compound  symmetry  system  functional  remark  longitudinal electron mobility (∥ E, Monte Carlo) [cm²/(V s)]
Ag2HgSiS4  I-42m  bands: hse06, direction: fastest, kelvin: 300, field: 100, length: 50, screening: 0.0232  ensemble Monte Carlo (on r²SCAN's valleys corrected by HSE06, with an input set by hand)  with an input chosen by hand  840
ZnGeAsP  Cc  bands: hse06, direction: fastest, kelvin: 300, field: 100, length: 50, height: 0.225  ensemble Monte Carlo (on r²SCAN's valleys corrected by HSE06, with an input set by hand)  with an input chosen by hand  2200